When rubidium peroxide (Pnma) is calculated with r2SCAN, the conventional cell volume is 336.2 Å³ and the number of formula units Z is 4.
When Ge2Bi2Te5 (R3m) is calculated with rev-vdW-DF2, the volume of the unit cell (hexagonal axes) is 859.1 Å³ and the number of atoms in the cell is 27.